First-principles data

We ran DFT (r2SCAN) on the Pd-Au-Sn compound PdAu6Sn (Amm2, no. 38) and found that its nearest-neighbour Au–Au distance is 2.81 Å and its nearest-neighbour bond length d(Pd–Sn) is 2.85 Å. When Pr2Co14Al3 (R-3m) is calculated with DFT (r2SCAN), the nearest-neighbour Co–Co distance is 2.23 Å, the nearest-neighbour bond length d(Co–Al) is 2.43 Å and the nearest-neighbour bond length d(Pr–Co) is 3.03 Å. When C4H14Br4N2Pb (P-1) is calculated with r2SCAN+rVV10, the nearest-neighbour bond length d(N–H) is 1.03 Å, the nearest-neighbour bond length d(H–C) is 1.09 Å, the nearest-neighbour bond length d(H–Br) is 2.29 Å and the nearest-neighbour bond length d(Pb–Br) is 2.99 Å. We ran DFT (r2SCAN) on HfFeGe (I4/mmm) and found that its nearest-neighbour bond length d(Fe–Ge) is 2.55 Å and its nearest-neighbour bond length d(Hf–Ge) is 2.71 Å. We ran DFT (r2SCAN) on the barium gold indium germanide BaAuInGe2 (I4mm, no. 107) and found that its nearest-neighbour bond length d(Au–Ge) is 2.64 Å, its nearest-neighbour bond length d(Au–In) is 2.77 Å and its nearest-neighbour bond length d(Ba–Ge) is 3.56 Å. We ran DFT (r2SCAN) on Hf3Rh5 (Cmmm) and found that its nearest-neighbour bond length d(Hf–Rh) is 2.62 Å. We ran r2SCAN+rVV10 on CsTi3Bi5 (P6/mmm) and found that its nearest-neighbour bond length d(Ti–Bi) is 2.89 Å, its nearest-neighbour Ti–Ti distance is 2.89 Å and its nearest-neighbour bond length d(Cs–Bi) is 4.04 Å. We ran r2SCAN+rVV10 on Sr2YbSbBr3 (P4/mmm) and found that its nearest-neighbour bond length d(Sr–Br) is 3.09 Å and its nearest-neighbour bond length d(Yb–Sb) is 3.09 Å. When In4I4Br (C2/m, no. 12) is calculated with r2SCAN+rVV10, the nearest-neighbour bond length d(In–I) is 3.17 Å and the nearest-neighbour bond length d(In–Br) is 3.20 Å. We ran DFT (r2SCAN) on the palladium tin telluride Pd3SnTe (Pmc21, no. 26) and found that its nearest-neighbour bond length d(Pd–Te) is 2.67 Å and its nearest-neighbour bond length d(Pd–Sn) is 2.68 Å. When Ti3Rh2Pd3 (P-62m) is calculated with DFT (r2SCAN), the nearest-neighbour bond length d(Ti–Rh) is 2.57 Å and the nearest-neighbour bond length d(Rh–Pd) is 2.75 Å. When C8H5BF3IO4 (P-1, no. 2) is calculated with r2SCAN+rVV10, the nearest-neighbour bond length d(H–O) is 0.97 Å, the nearest-neighbour bond length d(C–H) is 1.08 Å, the nearest-neighbour bond length d(C–O) is 1.22 Å, the nearest-neighbour bond length d(C–F) is 1.33 Å, the nearest-neighbour bond length d(B–O) is 1.35 Å and the nearest-neighbour C–C distance is 1.38 Å.